crystal & space group & theory & remark & heat of formation [eV/atom] \\
\hline
BaCaBr4 & P2/c & r2SCAN+rVV10 & - & -2.4 \\
RbY(SeO4)2 & P-3m1 & r2SCAN meta-GGA & - & -1.7 \\
CoNiSn4Y2 & #6 & r2SCAN meta-GGA & - & -0.5 \\
Ga3B2Sb5 & R3m & r2SCAN meta-GGA & - & 0.1 \\
BrClCu & #11 & r2SCAN+D3(BJ) & doubtful & -0.7 \\
Br5MnSnTl & #15 & r2SCAN+U+rVV10 & - & -1.0 \\
HfMoGe2 & Imm2 & r2SCAN meta-GGA & - & -0.1 \\
BiHf2SbSc2 & #107 & r2SCAN meta-GGA & - & -0.6 \\
B2CeNiRu2 & #65 & r2SCAN meta-GGA & - & -0.6 \\
FeHfCl6 & P-31c & r2SCAN+U+rVV10 & - & -1.8 \\
Al4Ga3Sr & #123 & DFT (PBEsol) & - & -0.2 \\
Ba4O19Ta6 & #197 & r2SCAN meta-GGA & - & -3.3 \\
As2CK2 & #139 & PET-MAD-S 1.6 (machine-learned potential) & - & 0.0 \\
Ga2HfNi4Sc & #187 & r2SCAN meta-GGA & - & -0.6 \\
Sc2PtAlS & P4/nmm & r2SCAN meta-GGA & - & -1.5 \\
Ga5P2As2Sb & R3m & r2SCAN meta-GGA & - & -0.4 \\
RhSn2 & Fm-3m & rev-vdW-DF2 & - & -0.2 \\
Ba2BrP & #166 & DFT (PBEsol) & - & -1.7 \\
Pd2Ti & #139 & optPBE-vdW & - & -0.6 \\
monoclinic F6Na3Sc & - & r2SCAN+rVV10 & - & -3.5 \\
Ag2BiInS4 & #31 & r2SCAN+rVV10 & - & -0.4 \\
Co2VS3 & P21/m & r2SCAN+rVV10 & - & -0.7 \\
Hf2S2Se4Zr & #8 & r2SCAN meta-GGA & - & -1.6 \\
Nb2PtS4Se2 & #12 & r2SCAN+SOC & doubtful: it includes the strain energy of another functional's geometry & -0.9 \\